Simulation summary

orthorhombic NiGe was studied in PBEsol, where its unit-cell volume equals 104.8 Å³ and its number of atoms in the cell equals 8.
Within r2SCAN+rVV10, NiTa$_{2}$S$_{4}$ (space group P$\bar{3}$m1) (remark: doubtful) is found to have a unit-cell volume (Z = 1) of 115.8 Å³.
BiInCs$_{2}$Cl$_{6}$ (space group P4/mmm) was studied in PBEsol, where its unit-cell volume equals 338.3 Å³, its number of formula units Z equals 1 and its volume per atom equals 33.83 Å³.
ZrInSe (space group P4/nmm) was studied in PBEsol, where its unit-cell volume equals 126.7 Å³ and its number of formula units Z equals 2.
Within r²SCAN, IrFeMg (space group P4/nmm) is found to have a unit-cell volume of 90.54 Å³ and a number of formula units Z of 2.
Within LDA, ScAlN2 (space group P4/mmm) is found to have a unit-cell volume of 38.75 Å³, a number of formula units Z of 1 and a volume per atom of 9.689 Å³.
Within PBEsol, TaAgO$_{3}$ (space group Cmcm) is found to have a unit-cell volume (20 atoms) of 337.7 Å³ and a volume per atom of 16.89 Å³.
AlIn3PAs2Sb (space group Amm2) was studied in PBEsol, where its unit-cell volume (16 atoms) equals 354.6 Å³ and its volume per atom equals 22.16 Å³.
NbRh3 (space group P63/mmc) was studied in r²SCAN, where its unit-cell volume equals 115.6 Å³ and its number of atoms in the cell equals 8.
Within PW91, orthorhombic CaCl$_{2}$ (space group Pnnm) is found to have a unit-cell volume (6 atoms) of 173.4 Å³.
Ta3NbMo2 (space group P4/mmm) was studied in r²SCAN, where its unit-cell volume (6 atoms) equals 102.7 Å³.
Within WC, LaB6 (space group Pm-3m) is found to have a unit-cell volume (Z = 1) of 70.53 Å³ and a volume per atom of 10.08 Å³.